{"compound": "InVCl4", "space_group": "C2/c", "method": "r2SCAN+U+rVV10", "volume of the unit cell [Å³]": 627.6, "number of atoms in the cell": 24, "volume per atom [Å³]": 26.15}
{"compound": "trigonal HgTiN2", "space_group": "P3m1", "method": "DFT (PBE)", "volume of the unit cell (4 atoms) [Å³]": 58.78, "volume per atom [Å³]": 14.70}
{"compound": "cubic perovskite YAlO3", "space_group": "Pm-3m", "method": "SevenNet-0+D3(BJ) (machine-learned potential)", "volume of the unit cell [Å³]": 50.28, "number of formula units Z": 1}
{"compound": "orthorhombic Al3Si", "space_group": "Pmma", "method": "DFT (r2SCAN)", "volume of the unit cell [Å³]": 547.2, "number of atoms in the cell": 32, "volume per atom [Å³]": 17.10}
{"compound": "ScMnZn", "space_group": "P4122", "method": "DFT (r2SCAN)", "volume of the unit cell (12 atoms) [Å³]": 203.0}
{"compound": "tetragonal Ti3W5", "space_group": "I-4m2", "method": "DFT (PBEsol)", "volume of the unit cell [Å³]": 249.4, "number of atoms in the cell": 16}
{"compound": "monoclinic Ge11C3", "space_group": "Cm", "method": "DFT (r2SCAN)", "volume of the unit cell [Å³]": 493.4, "number of formula units Z": 2}
{"compound": "triclinic Zn3Hg3S5Se", "space_group": "P1", "method": "SevenNet-l3i5 (machine-learned potential)", "volume of the unit cell (12 atoms) [Å³]": 287.4}
{"compound": "Pd14AgSb", "space_group": "P4/mmm", "method": "DFT (r2SCAN)", "volume of the unit cell (16 atoms) [Å³]": 245.1, "volume per atom [Å³]": 15.32}
{"compound": "orthorhombic Na3TiF8", "space_group": "Cmcm", "method": "DFT (r2SCAN)", "volume of the unit cell [Å³]": 638.9, "number of atoms in the cell": 48, "volume per atom [Å³]": 13.31}
{"compound": "cubic Li3GaH", "space_group": "Pm-3m", "method": "DFT (r2SCAN)", "volume of the unit cell [Å³]": 63.05, "number of formula units Z": 1, "volume per atom [Å³]": 12.61}
{"compound": "rhombohedral Ca3V2O8", "space_group": "R-3m", "method": "r2SCAN+rVV10", "volume of the unit cell (hexagonal axes, 39 atoms) [Å³]": 490.6}